Simulation summary

At the r2SCAN meta-GGA level, CaLa₅Sn₃ [P6₃/mcm] shows an energy above the ground-state hull of 16 meV atom⁻¹, a cohesive energy per atom of 4.23 eV/atom, a DOS(EF) of 0.56 per eV per atom, a Sommerfeld parameter γ from the bare DOS at EF of 11.88 mJ/(mol K²), a ρ of 6.24 g/cc and a formation energy per atom including spin-orbit coupling of -0.734 eV/atom.

At the r2SCAN meta-GGA level, Au3Ge [Pmm2] shows an energy above the ground-state hull of 149 meV atom⁻¹, a cohesive energy per atom of 3.39 eV/atom, a DOS(EF) of 0.35 per eV per atom, a Sommerfeld parameter γ from the bare DOS at EF of 3.32 mJ/(mol K²), a ρ of 15.52 g/cc and a formation energy per atom including spin-orbit coupling of 0.152 eV/atom.

At the r2SCAN meta-GGA level, SrNiIn2 [Cmcm] shows an energy above the ground-state hull of 86 meV atom⁻¹, a cohesive energy per atom of 3.19 eV/atom, a DOS(EF) of 0.56 per eV per atom, a Sommerfeld parameter γ from the bare DOS at EF of 5.28 mJ/(mol K²) and a ρ of 6.29 g/cc.

At the r2SCAN meta-GGA level, LaCuGaGe₂ [I-4m2] shows an energy above the ground-state hull of 99 meV atom⁻¹, a cohesive energy per atom of 4.16 eV/atom, a DOS(EF) of 0.42 per eV per atom, a Sommerfeld parameter γ from the bare DOS at EF of 4.95 mJ/(mol K²) and a ρ of 7.12 g/cc.

At the r2SCAN meta-GGA level, MgMnRh2C [P4/mmm] shows an energy above the ground-state hull of 80 meV atom⁻¹, a cohesive energy per atom of 4.98 eV/atom, a DOS(EF) of 0.44 per eV per atom, a Sommerfeld parameter γ from the bare DOS at EF of 5.15 mJ/(mol K²) and a ρ of 7.56 g/cc.

At the r2SCAN meta-GGA level, LaAl2 [P63/mmc] shows an energy above the ground-state hull of 21 meV atom⁻¹, a cohesive energy per atom of 4.22 eV/atom, a DOS(EF) of 0.74 per eV per atom, a Sommerfeld parameter γ from the bare DOS at EF of 5.22 mJ/(mol K²) and a ρ of 4.74 g/cc. Measurements on LaAl2 (Fd-3m) find a density of 4.74 g/cm³ (X-ray density). Measurements on LaAl2 (cubic Laves, Fd-3m) find a Sommerfeld coefficient of 11.01 mJ/(mol K²) (specific heat).

According to r2SCAN meta-GGA, Ca₂Pd₇InP₃ [I-4m2] has an energy above the ground-state hull of 0.0 meV atom⁻¹, a cohesive energy per atom of 4.37 eV/atom, a DOS(EF) of 0.41 per eV per atom, a Sommerfeld parameter γ from the bare DOS at EF of 12.3 mJ/(mol K²) and a ρ of 7.68 g/cc.

According to r2SCAN meta-GGA, BaCr₅S₈ [C2/m] has an energy above the ground-state hull of 23 meV atom⁻¹, a cohesive energy per atom of 4.31 eV/atom, a DOS(EF) of 0.55 per eV per atom, a Sommerfeld parameter γ from the bare DOS at EF of 18.2 mJ/(mol K²) and a ρ of 4.20 g/cc.

According to r2SCAN meta-GGA, CaCuSb [P6₃/mmc] has an energy above the ground-state hull of 0.0 meV atom⁻¹, a cohesive energy per atom of 3.63 eV/atom, a DOS(EF) of 0.02 per eV per atom, a Sommerfeld parameter γ from the bare DOS at EF of 0.18 mJ/(mol K²), a ρ of 5.34 g/cc and a formation energy per atom including spin-orbit coupling of -0.790 eV/atom.

At the r2SCAN+U level, La3Ti2O7 [Fmmm] shows an energy above the ground-state hull of 104 meV atom⁻¹, a DOS(EF) of 0.19 per eV per atom, a Sommerfeld parameter γ from the bare DOS at EF of 5.4 mJ/(mol K²) and a ρ of 6.47 g/cc.

At the r2SCAN meta-GGA level, Sr₂Ir₂O₇ [Fd-3m] shows an energy above the ground-state hull of 70 meV atom⁻¹, a cohesive energy per atom of 5.13 eV/atom, a DOS(EF) of 0.55 per eV per atom, a Sommerfeld parameter γ from the bare DOS at EF of 14.2 mJ/(mol K²), a ρ of 7.86 g/cc and a formation energy per atom including spin-orbit coupling of -1.735 eV/atom.

At the r2SCAN meta-GGA level, Ba₂Pt₄SnGe₃ [P-4m2] shows an energy above the ground-state hull of 56 meV atom⁻¹, a cohesive energy per atom of 4.97 eV/atom, a DOS(EF) of 0.47 per eV per atom, a Sommerfeld parameter γ from the bare DOS at EF of 11.1 mJ/(mol K²), a ρ of 10.66 g/cc and a formation energy per atom including spin-orbit coupling of -0.774 eV/atom.

According to r2SCAN meta-GGA, Rh₅Sn [Cmmm] has an energy above the ground-state hull of 36 meV atom⁻¹, a cohesive energy per atom of 5.23 eV/atom, a DOS(EF) of 1.13 per eV per atom, a Sommerfeld parameter γ from the bare DOS at EF of 16.02 mJ/(mol K²), a ρ of 11.98 g/cc and a formation energy per atom including spin-orbit coupling of -0.155 eV/atom.

At the r2SCAN meta-GGA level, ZrRhAu₂ [I4/mmm] shows an energy above the ground-state hull of 5 meV atom⁻¹, a cohesive energy per atom of 5.12 eV/atom, a DOS(EF) of 0.29 per eV per atom, a Sommerfeld parameter γ from the bare DOS at EF of 2.72 mJ/(mol K²), a ρ of 14.37 g/cc and a formation energy per atom including spin-orbit coupling of -0.656 eV/atom.

According to r2SCAN+rVV10, Ta2VS6 [C2/m] has an energy above the ground-state hull of 0.0 meV atom⁻¹, a cohesive energy per atom of 5.64 eV/atom, a DOS(EF) of 0.28 per eV per atom, a Sommerfeld parameter γ from the bare DOS at EF of 5.94 mJ/(mol K²), a ρ of 5.57 g/cc and a formation energy per atom including spin-orbit coupling of -1.186 eV/atom.

According to r2SCAN+rVV10, Bi₄InTe₇ [P-3m1] has an energy above the ground-state hull of 19 meV atom⁻¹, a cohesive energy per atom of 2.81 eV/atom, a DOS(EF) of 0.33 per eV per atom, a Sommerfeld parameter γ from the bare DOS at EF of 9.4 mJ/(mol K²), a ρ of 7.50 g/cc and a formation energy per atom including spin-orbit coupling of -0.216 eV/atom.

According to r2SCAN meta-GGA, Yb₃Ga₈ [Immm] has an energy above the ground-state hull of 12 meV atom⁻¹, a cohesive energy per atom of 3.16 eV/atom, a DOS(EF) of 0.58 per eV per atom, a Sommerfeld parameter γ from the bare DOS at EF of 15.1 mJ/(mol K²), a ρ of 8.05 g/cc and a formation energy per atom including spin-orbit coupling of -0.547 eV/atom.

According to r2SCAN meta-GGA, Sr2Ga5Al3 [P-4m2] has an energy above the ground-state hull of 48 meV atom⁻¹, a cohesive energy per atom of 3.25 eV/atom, a DOS(EF) of 0.20 per eV per atom, a Sommerfeld parameter γ from the bare DOS at EF of 4.6 mJ/(mol K²) and a ρ of 4.69 g/cc.

At the r2SCAN meta-GGA level, FeNiPt₆ [P4/mmm] shows an energy above the ground-state hull of 17 meV atom⁻¹, a cohesive energy per atom of 5.62 eV/atom, a DOS(EF) of 0.92 per eV per atom, a Sommerfeld parameter γ from the bare DOS at EF of 17.28 mJ/(mol K²), a ρ of 18.43 g/cc and a formation energy per atom including spin-orbit coupling of -0.181 eV/atom.

According to r2SCAN meta-GGA, Cr₃Se₃S [Cm] has an energy above the ground-state hull of 3 meV atom⁻¹, a cohesive energy per atom of 3.87 eV/atom, a DOS(EF) of 0.26 per eV per atom, a Sommerfeld parameter γ from the bare DOS at EF of 4.20 mJ/(mol K²) and a ρ of 5.19 g/cc.

According to r2SCAN meta-GGA, Ce₃ON₂ [Immm] has an energy above the ground-state hull of 0.0 meV atom⁻¹, a cohesive energy per atom of 6.26 eV/atom, a DOS(EF) of 0.45 per eV per atom, a Sommerfeld parameter γ from the bare DOS at EF of 6.42 mJ/(mol K²) and a ρ of 7.91 g/cc.

At the r2SCAN meta-GGA level, W₃Ir₅ [Cmmm] shows an energy above the ground-state hull of 88 meV atom⁻¹, a cohesive energy per atom of 7.70 eV/atom, a DOS(EF) of 0.57 per eV per atom, a Sommerfeld parameter γ from the bare DOS at EF of 10.80 mJ/(mol K²), a ρ of 21.35 g/cc and a formation energy per atom including spin-orbit coupling of -0.256 eV/atom.

At the r2SCAN meta-GGA level, Y₄RuAl₁₂ [Im-3m] shows an energy above the ground-state hull of 46 meV atom⁻¹, a cohesive energy per atom of 4.40 eV/atom, a DOS(EF) of 0.43 per eV per atom, a Sommerfeld parameter γ from the bare DOS at EF of 17.2 mJ/(mol K²) and a ρ of 4.05 g/cc.

According to r2SCAN meta-GGA, La₂Pt₄CuGe₃ [P-4m2] has an energy above the ground-state hull of 8 meV atom⁻¹, a cohesive energy per atom of 5.57 eV/atom, a DOS(EF) of 0.41 per eV per atom, a Sommerfeld parameter γ from the bare DOS at EF of 9.6 mJ/(mol K²), a ρ of 11.6 g/cc and a formation energy per atom including spin-orbit coupling of -0.943 eV/atom.

According to r2SCAN+rVV10, Ac₄AlTe₃ [Pm-3m] has an energy above the ground-state hull of 20 meV atom⁻¹, a cohesive energy per atom of 4.75 eV/atom, a DOS(EF) of 0.28 per eV per atom, a Sommerfeld parameter γ from the bare DOS at EF of 5.28 mJ/(mol K²), a ρ of 7.33 g/cc and a formation energy per atom including spin-orbit coupling of -1.414 eV/atom.

According to r2SCAN meta-GGA, La₅Zn₂Ge [I4/mcm] has an energy above the ground-state hull of 42 meV atom⁻¹, a cohesive energy per atom of 3.73 eV/atom, a DOS(EF) of 0.97 per eV per atom, a Sommerfeld parameter γ from the bare DOS at EF of 18.32 mJ/(mol K²) and a ρ of 6.33 g/cc.

According to r2SCAN meta-GGA, MoPt₅Zn₄ [P4/mmm] has an energy above the ground-state hull of 14 meV atom⁻¹, a cohesive energy per atom of 4.55 eV/atom, a DOS(EF) of 0.32 per eV per atom, a Sommerfeld parameter γ from the bare DOS at EF of 7.5 mJ/(mol K²), a ρ of 15.41 g/cc and a formation energy per atom including spin-orbit coupling of -0.535 eV/atom.

According to r2SCAN meta-GGA, Ti5InSb2 [I4/mcm] has an energy above the ground-state hull of 0.0 meV atom⁻¹, a cohesive energy per atom of 4.35 eV/atom, a DOS(EF) of 0.69 per eV per atom, a Sommerfeld parameter γ from the bare DOS at EF of 12.96 mJ/(mol K²), a ρ of 6.66 g/cc and a formation energy per atom including spin-orbit coupling of -0.483 eV/atom.

According to r2SCAN meta-GGA, HfPdCu₂ [Pmmn] has an energy above the ground-state hull of 51 meV atom⁻¹, a cohesive energy per atom of 4.95 eV/atom, a DOS(EF) of 0.42 per eV per atom, a Sommerfeld parameter γ from the bare DOS at EF of 4.00 mJ/(mol K²), a ρ of 11.68 g/cc and a formation energy per atom including spin-orbit coupling of -0.388 eV/atom.

At the r2SCAN meta-GGA level, Mg₂Hf₄Zr [Cmmm] shows an energy above the ground-state hull of 89 meV atom⁻¹, a cohesive energy per atom of 4.86 eV/atom, a DOS(EF) of 0.81 per eV per atom, a Sommerfeld parameter γ from the bare DOS at EF of 13.30 mJ/(mol K²), a ρ of 8.76 g/cc and a formation energy per atom including spin-orbit coupling of 0.077 eV/atom.

At the r2SCAN meta-GGA level, Sc3MgRh [C2/m] shows an energy above the ground-state hull of 40 meV atom⁻¹, a cohesive energy per atom of 4.27 eV/atom, a DOS(EF) of 0.66 per eV per atom, a Sommerfeld parameter γ from the bare DOS at EF of 7.80 mJ/(mol K²) and a ρ of 4.14 g/cc.

At the r2SCAN meta-GGA level, B2 ZrRu shows an energy above the ground-state hull of 0.0 meV atom⁻¹, a cohesive energy per atom of 6.71 eV/atom, a DOS(EF) of 0.23 per eV per atom, a Sommerfeld parameter γ from the bare DOS at EF of 1.10 mJ/(mol K²) and a ρ of 9.22 g/cc.